DFT results

According to GGA-PBEsol, manganese tetraboride (Pnnm) has a current-weighted electron mean free path at room temperature of 12 nm and a current spin polarisation magnitude abs(P) of 0.0 %.

At the GGA-PBEsol level, Cu2PbGeS2Se2 (C2) (remark: doubtful: it relaxed to a cell whose proportions differ from the given one's by over 8%) shows a volume per atom of 21.7 A^3/atom.